Al₃Mo (space group P6₃/mmc, #194) by PBEsol → conventional cell volume 119.0 Å³, number of formula units Z 2
B₄Nb₃ (space group Immm, #71) by vdW-DF → unit cell volume (Z = 2) 150.8 Å³, volume per atom 10.78 Å³